DFT results

| compound | theory | remark | result |
|---|---|---|---|
| Mg3Nb gate electrode on amorphous HfO2 | DFT (r2SCAN) | a learned potential made the glass | work function of the separated electrode 3.40 eV |
| Re3Pd gate electrode on amorphous HfO2 | DFT (r2SCAN) | a learned potential made the glass | work function of the separated electrode 4.369 eV; ideal work of separation with unrelaxed surfaces 1.785 J m⁻² |
| crystalline NiRu on amorphous ZrO2 with 4.5 O/nm² between them | DFT (r2SCAN) | a learned potential made the glass | work function of the separated electrode 5.901 eV; ideal work of separation with unrelaxed surfaces 2.193 J m⁻² |
| crystalline MoTaC2 gate electrode on amorphous HfO2, with 4.5 interfacial O atoms per nm² | DFT (r2SCAN) | a learned potential made the glass | work function of the separated electrode 5.340 eV |
| crystalline IrMo on amorphous ZrO2 with 7 O/nm² between them | DFT (r2SCAN) | a learned potential made the glass | work function of the separated electrode 6.127 eV; ideal work of separation with unrelaxed surfaces 3.025 J m⁻² |
| AlPb gate electrode on amorphous Al2O3 | DFT (r2SCAN) | a learned potential made the glass | work function of the separated electrode 3.983 eV; ideal work of separation with unrelaxed surfaces 0.763 J m⁻² |
| crystalline Mo3Nb gate electrode on amorphous HfO2, with 4.5 interfacial O atoms per nm² | DFT (r2SCAN) | a learned potential made the glass | work function of the separated electrode 4.854 eV; ideal work of separation with unrelaxed surfaces 3.238 J m⁻² |